crystal & symmetry & functional & remark & mixing energy relative to Cs2CaI4 and Cs2CaCl4 in the I4/mmm structure [meV atom⁻¹] \\
\hline
CaCl2Cs2I2 & I4/mmm & r²SCAN & doubtful: the cell and its end members may not have kept one structure & 76.91 \\